Calculated properties

| formula | space group | theory | result |
|---|---|---|---|
| K2NiF4-type Ba2RuO4 | #139 | MACE-MPA-0 (machine-learned potential) | unit cell volume 222.7 Å³; number of formula units Z 2 |
| Sr-Y-In compound SrYIn2 | #123 | r2SCAN | cell volume V 117.7 Å³; number of atoms in the cell 4 |
| C4H10O | #1 | r2SCAN+rVV10 | unit cell volume (Z = 2) 220.5 Å³ |
| NaLi2PS4 | #33 | r2SCAN | unit cell volume 719.0 Å³; number of atoms in the cell 32 |
| CdBe2Te3 (cadmium beryllium telluride) | #9 | r2SCAN+rVV10 | unit-cell volume 621.8 Å³; number of formula units Z 4 |
| rhombohedral aluminum carbide | - | PET-OMAD-S (machine-learned potential) | unit cell volume (hexagonal axes, Z = 3) 241.3 Å³ |
| CsCl-type LaZn | - | PET-MAD-S 1.6 (machine-learned potential) | unit-cell volume (Z = 1) 52.45 Å³ |
| K2SnBr4 (potassium tin bromide) | #12 | HSE06 | volume of the conventional unit cell (Z = 2) 510.0 Å³ |
| YNaSe2 (yttrium sodium selenide) | #164 | PET-OMat-S+D3(BJ) (machine-learned potential) | volume of the conventional unit cell (4 atoms) 100.6 Å³ |
| dicalcium aluminate (Ca2Al2O5) | #46 | r2SCAN | volume of the conventional unit cell (Z = 4) 406.1 Å³ |
| K3SmGa3B12S12I | #182 | LAK | unit cell volume 1364 Å³; number of atoms in the cell 64 |
| Hg2SeTe | P-4m2 | Stillinger-Weber (force field) | unit-cell volume 123.3 Å³; number of formula units Z 1; volume per atom 30.84 Å³ |